{"formula": "orthorhombic BrGeI", "sg": "Pnma", "xc": "r²SCAN, of the electrons alone", "refractive index": 2.440, "birefringence": 0.390}
{"formula": "orthorhombic lutetium molybdate", "xc": "r²SCAN, of the electrons alone, at long wavelengths", "refractive index": 1.705, "birefringence": 0.025}
{"formula": "CuBS2", "sg": "I-42d", "xc": "HSE06, of the electrons alone, at long wavelengths", "refractive index": 2.612, "birefringence": 0.050}
{"formula": "orthorhombic lithium fluoroborate", "sg": "Cmcm", "xc": "r²SCAN, of the electrons alone", "refractive index": 1.356, "birefringence": 0.002}
{"formula": "BiCd2O2(PO4)", "sg": "Pna21", "xc": "r²SCAN, of the electrons alone, at long wavelengths", "refractive index": 1.951, "birefringence": 0.138}
{"formula": "tetragonal Bi₂C₂O₁₀S", "sg": "P4̄2₁m", "xc": "r²SCAN, of the electrons alone, at long wavelengths", "refractive index": 1.733, "birefringence": 0.247}
{"formula": "orthorhombic K₂NiP₂", "sg": "Cmcm", "xc": "r²SCAN, of the electrons alone, at long wavelengths", "refractive index": 2.696, "birefringence": 0.914}
{"formula": "tetragonal Ba₂CuO₄Sc", "sg": "P4/mmm", "xc": "r²SCAN, of the electrons alone, at long wavelengths", "refractive index": 2.108, "birefringence": 0.007}
{"formula": "rhombohedral Cu₃SeTe₃V", "sg": "R3m", "xc": "r²SCAN, of the electrons alone", "refractive index": 3.095, "birefringence": 0.093}
{"formula": "HfOF2", "sg": "P4/mmm", "xc": "r²SCAN, of the electrons alone, at long wavelengths", "refractive index": 1.646, "birefringence": 0.375}
{"formula": "orthorhombic AuC₃N₃Zn", "sg": "Aem2", "xc": "r²SCAN, of the electrons alone, at long wavelengths", "refractive index": 1.677, "birefringence": 0.154}
{"formula": "rhombohedral scandium carbodiimide", "sg": "R3̄c", "xc": "r²SCAN, of the electrons alone, at long wavelengths", "refractive index": 2.080, "birefringence": 0.713}